At the r2SCAN level, Sc4Au2HgAl (C2/m, monoclinic) shows a volume of the conventional unit cell of 320.0 Å³ and a number of formula units Z of 2.

At the HSEsol level, Cs2Au2CdBi2 (C2/m, monoclinic) shows a volume of the unit cell of 626.5 Å³, a number of atoms in the cell of 14 and a volume per atom of 44.75 Å³.

According to B3LYP, Ti2Si5C7 (R3m, rhombohedral) has a volume of the unit cell (hexagonal axes) of 472.9 Å³ and a number of atoms in the cell of 42.

According to PET-OMat-S+D3(BJ) (machine-learned potential), AlB3P4 (Imm2, orthorhombic) has a unit cell volume (Z = 2) of 280.5 Å³ and a volume per atom of 17.53 Å³.

According to optPBE-vdW, La4GePTe2 (P2/m, monoclinic) has a unit cell volume of 256.5 Å³, a number of formula units Z of 1 and a volume per atom of 32.06 Å³.

According to r2SCAN, Hf2V3MnH2 (C2/m, monoclinic) has a conventional cell volume (16 atoms) of 203.4 Å³.

According to PBEsol, TaZn8 (I4/mmm) has a cell volume (Z = 2) of 255.8 Å³.

According to r²SCAN+D4, InAl2C (P63/mmc) has a conventional cell volume (8 atoms) of 116.7 Å³ and a volume per atom of 14.58 Å³.

At the r2SCAN level, NbSiO4 (Pnma, orthorhombic) shows a volume of the unit cell of 554.9 Å³ and a number of formula units Z of 8.

According to r2SCAN, Ni2In-type Mg2Ge has a unit cell volume (Z = 2) of 115.0 Å³.

At the r2SCAN level, Sc5RuPd4 (P4/mmm, tetragonal) shows a cell volume of 175.3 Å³, a number of formula units Z of 1 and a volume per atom of 17.53 Å³.

According to revTPSS, NaMgAs (P4/nmm, tetragonal) has a unit cell volume of 138.6 Å³ and a number of formula units Z of 2.

At the PET-OMat-S (machine-learned potential) level, Ta2VCo2Ni (C2/m) shows a cell volume V (12 atoms) of 159.4 Å³.

At the PET-MAD-S 1.6 (machine-learned potential) level, Zn2STe (P3m1, trigonal) shows a volume of the conventional unit cell of 95.85 Å³, a number of formula units Z of 1 and a volume per atom of 23.96 Å³.

At the r²SCAN+U level, Y2CrO6 (I-42m, tetragonal) shows a volume of the unit cell (18 atoms) of 243.4 Å³.

At the PET-OMat-S (machine-learned potential) level, CsCl-type ScMg shows a unit-cell volume (Z = 1) of 46.53 Å³.

According to r2SCAN, LaRhGe2 (Cmcm, orthorhombic) has a volume of the unit cell (16 atoms) of 330.9 Å³.

At the HSE06+D3 level, PbTiO3 (P21/m) shows a unit cell volume (Z = 2) of 137.1 Å³.

At the PBEsol level, Ti2Co3RhIn2 (Pn-3m) shows a unit cell volume of 223.8 Å³ and a number of formula units Z of 2.

According to PBEsol, LaCa (P4/mmm, tetragonal) has a unit-cell volume of 74.20 Å³ and a number of atoms in the cell of 2.

According to r2SCAN, Cs3In2Sb3 (Cmcm, orthorhombic) has a volume of the unit cell of 1311 Å³ and a number of formula units Z of 4.

According to PBEsol, ScCuAgAl3 (P6_3/mmc, hexagonal) has a cell volume V of 199.1 Å³, a number of atoms in the cell of 12 and a volume per atom of 16.59 Å³.

According to r²SCAN+rVV10, Cs2AgNbSe4 (Fddd) has a volume of the unit cell of 2205 Å³ and a number of formula units Z of 8.

According to PBEsol, HfNbAlC (P3m1, trigonal) has a unit cell volume (16 atoms) of 243.3 Å³.